DFT results

Pd-Cu-In compound Pd$_4$Cu$_3$In$_2$ [C2/m] by r2SCAN meta-GGA → Fermi-level DOS projected onto Pd 4d orbitals (per eV per Pd atom) 0.22, Fermi-level DOS projected onto Cu 3d orbitals (per eV per Cu atom) 0.11, Fermi-level DOS projected onto In 5s orbitals (per eV per In atom) 0.10, Fermi-level DOS projected onto In 5p orbitals (per eV per In atom) 0.39
amorphous Hf50Y39Si11 oxynitride with 13% N by r2SCAN+rVV10 (remark: a learned potential made the glass; this method failed its lab check; its conductivities tend to be low) → κ$_{AF}$ at 100 K 0.403 W m⁻¹ K⁻¹, κ$_{AF}$ at 150 K 0.549 W m⁻¹ K⁻¹, κ$_{AF}$ at 200 K 0.655 W m⁻¹ K⁻¹, κ$_{AF}$ at 250 K 0.731 W m⁻¹ K⁻¹, κ$_{AF}$ at 400 K 0.850 W m⁻¹ K⁻¹, κ$_{AF}$ at 500 K 0.886 W m⁻¹ K⁻¹
La$_2$MgMoO$_6$ (lanthanum magnesium molybdenum oxide) [P2$_1$/c] by r2SCAN+U → average Bader charge of La 2.14 e, average Bader charge of Mg 1.76 e, average Bader charge of Mo 2.30 e, average Bader charge of O -1.39 e
FeIr4Ga3 [P4/mmm] by r2SCAN meta-GGA → average interband ε₂ between 800 and 2500 nm 22
AgInP$_2$Se$_6$ [P-31c] by r2SCAN+rVV10 → 1D u$_{rms}$(Ag) at 298 K 0.217 Å, 1D u$_{rms}$(In) at 298 K 0.129 Å, 1D u$_{rms}$(P) at 298 K 0.107 Å, 1D u$_{rms}$(Se) at 298 K 0.127 Å
Mo3Si on AlGaAs2(001) by r2SCAN meta-GGA → specific interfacial energy 1.40 J m-2
Mn$_2$RuTe$_6$ (manganese ruthenium telluride) [P-31m] by r2SCAN+rVV10 → Fermi-level DOS projected onto Mn 3d orbitals (per eV per Mn atom) 0.22, Fermi-level DOS projected onto Ru 4d orbitals (per eV per Ru atom) 1.08, Fermi-level DOS projected onto Te 5s orbitals (per eV per Te atom) 0.009, Fermi-level DOS projected onto Te 5p orbitals (per eV per Te atom) 0.53
InAl$_2$NP$_2$ [Cm] by DFT-LDA (remark: doubtful: the gap is so narrow that the bands may be crossed or inverted) → calculated E$_{gap}$ 0.05 eV
Sc-Cu-Au compound ScCu$_6$Au$_6$ [Immm] by r2SCAN meta-GGA → DOS at the Fermi level (SOC included) 0.37 per eV per atom
Ba$_3$ZrRu$_2$O$_9$ (barium zirconium ruthenium oxide) [P6$_3$/mmc] by r2SCAN meta-GGA → net spin moment 0.13 μB/atom
As2Se2S [R3m] by r2SCAN+rVV10 → shortest As–S distance 2.52 Å, shortest As–Se distance 2.60 Å
MgYAg$_2$Si$_2$ (magnesium yttrium silver silicide) [P-3m1] by DFT (PBEsol) → softest optical mode frequency at q = 0 (negative if unstable) 80.67 cm^-1
C5H4O2N4 [P-1] by r2SCAN+rVV10 → C24 2.6 GPa, C25 -3.4 GPa, C26 0.9 GPa, C34 -18.3 GPa, C35 -23.5 GPa, C36 9.0 GPa
MgIrIn [P42/mmc] by r2SCAN meta-GGA → B$_0$ 112 GPa
WTlOCl$_4$ [C2/m] by r2SCAN+rVV10 (remark: doubtful: the cells may be in different spin or electronic states, so their differences needn't come from the stated change) → mean first-shell distance at the W site 1.894 Å
Ta-Ir-Ga compound TaIrGa [P-6m2] by r2SCAN meta-GGA → interband contribution to ε$_2$ at 3 eV 22, interband contribution to ε$_2$ at 5 eV 13
rutile NbO2 [P42/mnm] by r2SCAN meta-GGA → reflectance (λ = 450 nm) 34 %, reflectance (λ = 550 nm) 34 %, reflectance (λ = 633 nm) 35 %, reflectance (λ = 650 nm) 35 %
KBa$_2$TcO$_6$ (potassium barium technetium oxide) [P2$_1$/c] by r2SCAN meta-GGA → density-of-states mass of conduction electrons 2.2 m_e, N$_c$ at room temperature 7.9e+19 per cm³, energy separation to the next conduction band 0.00 eV, effective mass (holes) 7.1 m_e, effective hole mass for density of states calculations 12 m_e, effective density of states for holes at room temperature 1.1e+21 per cm³
Sc in place of Ni at the interface of NiSi(101) on Si(111), 1.95×10¹⁴ per cm² by HSE06 hybrid DFT (remark: another sort of site lies lower; a lone dopant may differ; an idealized interface; the same calculation in r2SCAN failed its lab check) → bulk-to-interface segregation energy ΔE$_{seg}$ (NiSi bulk reference) -2.03 eV, n-type SBH modulation by the interfacial dopant, relative to the undoped contact -0.13 eV
LuWO$_4$ (lutetium tungsten oxide) [P2/c] by Boltzmann equation in r2SCAN+U → proportion of κ$_{lat}$ due to intermode phonon tunnelling at room temperature (Boltzmann transport, r²SCAN+U) 4.52 %, mean relative phonon linewidth at room temperature (BTE, r2SCAN+U) 2.08 %
Pt-Ag-Au compound Pt$_2$Ag$_8$Au [C2/m] by r2SCAN meta-GGA → NN Pt–Pt separation 2.81 Å, shortest Pt–Ag distance 2.82 Å, NN Ag–Ag separation 2.84 Å, shortest Ag–Au distance 2.88 Å
NdPt2Ge2 [I4/mmm] by r2SCAN meta-GGA → CIELAB lightness 73, redness (a*) 1, b* 6, CIELAB chroma C* 6
Ba$_2$Al$_2$O$_5$ (barium aluminum oxide) [Imma], point defect Cr$_{\mathrm{Al}}$, 4e site (0, 0.25, 0.07) by r2SCAN with HSE06 band edges (remark: The perfect crystal gains by a distortion that a defect or a carrier set off in another calculation, so it is probably unstable at 0 K, and these numbers are for the undistorted form) → FWHM at room temperature of the luminescence from hole capture by a centre of charge 0 0.75 eV
Nb6SnSb [Amm2] by r2SCAN meta-GGA → DOS at the Fermi level 0.54 per eV per atom
In$_2$C$_3$N$_6$ [C2/m], +3% uniaxial strain parallel to [100] by DFT (PBEsol) → softest optical mode frequency at q = 0 (negative if unstable) 11.43 cm^-1
Mn$_3$Cr$_3$Te$_2$O$_{16}$ [P1] by r2SCAN+U → J$_s$ 0.82 T
Tl$_2$CaPbBr$_6$ (thallium calcium lead bromide) [Fm-3m] by r2SCAN meta-GGA → orientationally averaged effective hole mass (harmonic average) 1.042 m_e
1T-titanium(IV) sulfide, point defect Fe$_{\mathrm{Ti}}$, 25% Fe doping by r2SCAN+rVV10 → total magnetization of the cell 4.043 μB, maximum local spin moment 3.357 μB
InNb6Te8 [P-6] by r2SCAN meta-GGA → ω$_p$ 1.95 eV, Fermi velocity v$_F$ (rms) 3.19 ×10⁵ m/s, ρλ 44.3 ×10⁻¹⁶ Ω m², min. plasma freq. 0.45 eV, maximum Drude plasma frequency 3.32 eV, best-axis ρλ 15.6 ×10⁻¹⁶ Ω m²
LaYCu$_2$O$_2$Te$_2$ [P4mm] by r2SCAN shifted to the HSE06 gap → calculated excess of the optical onset over the energy gap 0.42 eV, direct absorption edge (α = 10 μm⁻¹) 3.42 eV, α at 589 nm (direct transitions only) 0.00 per μm, η$_{max}$ of an ideal 0.5 μm thick solar cell (direct transitions only) 11.0 %
C$_{15}$H$_{18}$FeLiN [P-1] by r2SCAN + SOC → spin-orbit-induced spin splitting in the valence band 0.00 meV, VB spin-splitting coefficient α 0.00 eV Å, conduction band spin-splitting energy 0.00 meV, conduction band spin splitting parameter α$_c$ 0.00 eV Å
Zn$_2$SnGeAs$_4$ [I-4] by r2SCAN + SOC (remark: The undoped crystal's own electrons and holes change the coefficient by 10 μV/K or more up to 10¹⁸ per cm³ at 600 K and up to 10¹⁹ at 900 K, and the second set's often at heavier doping and lower temperature too. Those values, of which some even have their sign reversed, hang on the gap, and on giving electrons and holes the same relaxation time. r2SCAN usually makes a gap too narrow. HSE06 gives these bands a gap of 0.82 eV) → undoped conductivity σ divided by scattering time τ at room temperature 0.00071 ×10¹⁸ per Ω m s, undoped conductivity σ divided by scattering time τ at 600 K 0.072 ×10¹⁸ per Ω m s, undoped conductivity σ divided by scattering time τ at 900 K 0.40 ×10¹⁸ per Ω m s